DFT results

crystal & space group & functional & remark & total magnetic moment [μB/formula unit] \\
\hline
In2Sn2Te5 & P-3m1 & r2SCAN & - & 0.00 \\
monoclinic yttrium oxyhydroxide & - & r2SCAN & - & 0.00 \\
MnTe2 & Pa-3 & BLYP & other calculations of this phase find no net moment & 1.08 \\
MgP$_{2}$TiTe$_{6}$ & #5 & PBE+D3(BJ) & not the ground state & 0.59 \\
NaMg$_{3}$InTe$_{5}$ (sodium magnesium indium telluride) & #4 & r²SCAN+rVV10 & - & 0.00 \\
YZrGe (yttrium zirconium germanide) & #129 & r²SCAN+rVV10 & - & 0.00 \\
Ti-Pt compound TiPt$_{2}$ & #71 & r2SCAN & - & 0.00 \\
Tl4SnS4 & P21/c & r²SCAN+rVV10 & - & 0.00 \\
PbGeMo2Te6 & R3 & r²SCAN+rVV10 & another spin order may be lower & 4.16 \\
NbMoTi$_{2}$O$_{8}$ (niobium molybdenum titanium oxide) & #21 & HSE06 & another spin order may be lower & 3.0 \\
Co-Pt-Ni compound Co$_{2}$PtNi$_{4}$ & #44 & r2SCAN & another spin order may be lower & 7.20 \\
Ti$_{6}$Al$_{2}$C (titanium aluminum carbide) & #164 & r2SCAN & the magnetic order is undecided & 0.00 \\
Co$_{2}$Ni$_{5}$Si$_{14}$ (cobalt nickel silicide) & #12 & r2SCAN & - & 0.00 \\
HgZrS$_{2}$ (mercury zirconium sulfide) & #12 & r²SCAN+rVV10 & - & 0.00 \\
Ba$_{2}$MnHgS$_{4}$ (barium manganese mercury sulfide) & #123 & r2SCAN & another spin order may be lower & 4.38 \\
Li2BaSnTe4 & I-42m & LDA & - & 0.00 \\